Simulation summary

[LDA] rhombohedral GST-124 (GeSb2Te4) (R3m): unit cell volume (hexagonal axes, 21 atoms) = 625.5 Å³
[HSE06+D3] tetragonal Al2GeSe (I-42d): unit cell volume (Z = 4) = 366.7 Å³